Computed values

La2Pd2Al (space group Immm) by r2SCAN, with independent particles -> film's extinction coefficient k at 193 nm 1.93, film's refractive index n at 193 nm 1.10, thickness for an optical density of 3 at 193 nm 58 nm
SrLaBi (space group I4/mmm) by r2SCAN+rVV10, with independent particles -> film's extinction coefficient k at 193 nm 1.84, film's refractive index n at 193 nm 1.07, thickness for an optical density of 3 at 193 nm 61 nm
CuPt2O4 (space group I41/a) by r2SCAN+U, with independent particles -> film's extinction coefficient k at 193 nm 1.19, film's refractive index n at 193 nm 1.67
cubic NiP2 (space group Pa-3) by r2SCAN, with independent particles -> film's extinction coefficient k at 193 nm 2.08, film's refractive index n at 193 nm 1.29
Ca3Ag4I10 (space group C2/m) by r2SCAN with the gap of HSE06, with independent particles -> film's extinction coefficient k at 193 nm 1.14, film's refractive index n at 193 nm 2.21
ordered Sn0.5Ge0.5 (space group F-43m) by r2SCAN, with independent particles -> film's extinction coefficient k at 193 nm 2.26, film's refractive index n at 193 nm 0.71, thickness for an optical density of 3 at 193 nm 51 nm